First-principles data

- YGe2 (yttrium germanide) (Cmcm, orthorhombic): r²SCAN ρ 6.03 g/cm³, formation energy with respect to competing phases 33 meV atom⁻¹, cohesive energy 4.61 eV atom⁻¹, electronic DOS g(EF) 0.43 per eV per atom
- LuIrBe (P-6m2): r²SCAN ρ 12.48 g/cm³, cohesive energy 5.81 eV atom⁻¹, electronic DOS g(EF) 0.454 per eV per atom
- gamma-CuBr: r²SCAN ρ 5.27 g/cm³, cohesive energy 2.94 eV atom⁻¹ [lab value: density = 5.05 g/cm³, cohesive energy = 133 kcal/mol]
- ScNiGa5 (P4/mmm): r²SCAN ρ 6.73 g/cm³, cohesive energy 3.73 eV atom⁻¹, electronic DOS g(EF) 0.342 per eV per atom
- lacunar spinel GaNb4Se8: PBE ρ 6.10 g/cm³, formation energy with respect to competing phases 12 meV atom⁻¹, cohesive energy 4.79 eV atom⁻¹, electronic DOS g(EF) 0.64 per eV per atom
- K2MnS2 (Ibam): r²SCAN ρ 2.46 g/cm³, formation energy with respect to competing phases -41 meV atom⁻¹, cohesive energy 3.52 eV atom⁻¹
- CsBiF6 (cesium bismuth fluoride) (R-3, rhombohedral): r²SCAN ρ 5.06 g/cm³, formation energy with respect to competing phases -128 meV atom⁻¹, cohesive energy 3.44 eV atom⁻¹
- Hg2B2O5 (C2/c, monoclinic): r2SCAN+rVV10 ρ 7.05 g/cm³, cohesive energy 4.73 eV atom⁻¹
- Ti3Sb (titanium antimonide) (P63/mmc, hexagonal): r²SCAN ρ 6.23 g/cm³, formation energy with respect to competing phases 54 meV atom⁻¹, cohesive energy 4.54 eV atom⁻¹, electronic DOS g(EF) 1.03 per eV per atom
- NaCaSbO4 (P2/m, monoclinic): r²SCAN ρ 4.65 g/cm³, formation energy with respect to competing phases 14 meV atom⁻¹, cohesive energy 4.67 eV atom⁻¹
- ordered Sc0.25Ga0.75N (Cm, monoclinic): PBEsol ρ 5.330 g/cm³, average distance from each atom to its closest neighbor 1.961 Å, cell parameter a 11.91 Å, b-axis length 3.258 Å, cell parameter along the c axis 5.657 Å, lattice angle β of the conventional cell 118.3 degrees
- LiMoO2 (lithium molybdenum oxide) (P-1, triclinic): r2SCAN+U ρ 6.06 g/cm³
- La-Mg compound LaMg2 (P6/mmm, hexagonal): r²SCAN ρ 3.65 g/cm³, formation energy with respect to competing phases 32 meV atom⁻¹, cohesive energy 2.57 eV atom⁻¹, electronic DOS g(EF) 0.80 per eV per atom [lab value: LaMg2 (Fd-3m): density = 3.677 g/cm³]
- KLiCdTe2 (P3m1): r2SCAN+rVV10 ρ 4.38 g/cm³, formation energy with respect to competing phases -19 meV atom⁻¹, cohesive energy 2.77 eV atom⁻¹
- CuAlS2 (copper aluminum sulfide) (Cmmm, orthorhombic): r²SCAN ρ 3.32 g/cm³, formation energy with respect to competing phases 63 meV atom⁻¹, cohesive energy 4.26 eV atom⁻¹ [lab value: CuAlS2 (chalcopyrite, I-42d): density = 3.47 g/cm³]
- NaIn5Se5S3 (Cm, monoclinic): r2SCAN+rVV10 ρ 4.52 g/cm³, formation energy with respect to competing phases 49 meV atom⁻¹, cohesive energy 3.42 eV atom⁻¹
- Na2GeSe3 (P21/c, monoclinic): r2SCAN+rVV10 ρ 3.80 g/cm³, formation energy with respect to competing phases -7 meV atom⁻¹, cohesive energy 3.29 eV atom⁻¹ [lab value: Na2GeSe3 (monoclinic, second modification): density = 3.76 g/cm³ (experimental density)]
- RbK2PdF5 (P4/mbm): r²SCAN ρ 3.81 g/cm³, formation energy with respect to competing phases -1 meV atom⁻¹, cohesive energy 3.72 eV atom⁻¹
- Mn5AuSn2 (P4/mmm): r²SCAN ρ 8.51 g/cm³, formation energy with respect to competing phases 63 meV atom⁻¹, cohesive energy 3.37 eV atom⁻¹, electronic DOS g(EF) 0.44 per eV per atom
- YAl3C (Cmcm): r²SCAN ρ 3.51 g/cm³, cohesive energy 4.69 eV atom⁻¹, electronic DOS g(EF) 0.368 per eV per atom
- ScRh3Si7 (scandium rhodium silicide) (R-3c, rhombohedral): r²SCAN ρ 5.69 g/cm³, formation energy with respect to competing phases 2 meV atom⁻¹, cohesive energy 5.48 eV atom⁻¹, electronic DOS g(EF) 0.13 per eV per atom [lab value: density = 5.706 g/cm³ (from lattice constants, X-ray diffraction)]
- CoO(OH) (Pnma, orthorhombic), no spin: r2SCAN+U ρ 5.39 g/cm³ [lab value: CoO(OH) (R-3m): density = 4.72 g/cm³]
- Sr2BiAlO6 (strontium bismuth aluminum oxide) (C2/m, monoclinic): r²SCAN ρ 6.72 g/cm³, cohesive energy 5.13 eV atom⁻¹
- Ta5Ni4P4 (tantalum nickel phosphide) (I4/m, tetragonal): r²SCAN ρ 12.25 g/cm³, formation energy with respect to competing phases -49 meV atom⁻¹, cohesive energy 6.38 eV atom⁻¹, electronic DOS g(EF) 0.35 per eV per atom
- NaSrP (P-62m): PBEsol ρ 3.167 g/cm³, average distance from each atom to its closest neighbor 2.988 Å, cell parameter a 7.604 Å, cell parameter along the c axis 4.447 Å, average nearest-neighbor distance at the 9-coordinate P site 3.064 Å
- RaPoO3 (P21/c, monoclinic): r2SCAN+rVV10 ρ 9.03 g/cm³, formation energy with respect to competing phases -57 meV atom⁻¹, cohesive energy 4.53 eV atom⁻¹
- Re4Ga5Si3 (rhenium gallium silicide) (P4mm, tetragonal): r²SCAN ρ 11.81 g/cm³, formation energy with respect to competing phases 59 meV atom⁻¹, cohesive energy 5.08 eV atom⁻¹, electronic DOS g(EF) 0.38 per eV per atom
- Ti3InO6 (titanium indium oxide) (R3, rhombohedral): PBE ρ 5.190 g/cm³, average distance from each atom to its closest neighbor 2.021 Å, cell parameter a 5.249 Å, cell parameter along the c axis 14.26 Å, average distance d_avg from In to the 6 nearest atoms 2.232 Å, average distance d_avg from Ti to the 6 nearest atoms 2.071 Å
- Li4IrO5 (lithium iridium oxide) (I4/m, tetragonal): PBE ρ 5.25 g/cm³, formation energy with respect to competing phases -92 meV atom⁻¹, cohesive energy 4.43 eV atom⁻¹
- AuTaCl7 (gold tantalum chloride) (P1, triclinic): r2SCAN+D4 ρ 4.15 g/cm³, formation energy with respect to competing phases 19 meV atom⁻¹
- Ca-Mg-Cd compound CaMgCd (Imma, orthorhombic): r²SCAN ρ 3.74 g/cm³, formation energy with respect to competing phases 6 meV atom⁻¹, cohesive energy 1.89 eV atom⁻¹, electronic DOS g(EF) 0.59 per eV per atom
- RbCuMnF6 (rubidium copper manganese fluoride) (C2/m, monoclinic): r2SCAN+U ρ 3.82 g/cm³, formation energy with respect to competing phases 17 meV atom⁻¹